Simulation summary

Compound  Symmetry  Theory  Vibrational Helmholtz free energy at 50 K [meV per atom]  Vibrational Helmholtz free energy at 100 K [meV per atom]  Vibrational Helmholtz free energy at 200 K [meV per atom]  Vibrational Helmholtz free energy at 298 K [meV per atom]  Vibrational Helmholtz free energy at 600 K [meV per atom]  Vibrational Helmholtz free energy at 1000 K [meV per atom]
cubic thorium ruthenium phosphide (ThRu4P12)  Im-3  r2SCAN  54  53  44  27  -66  -245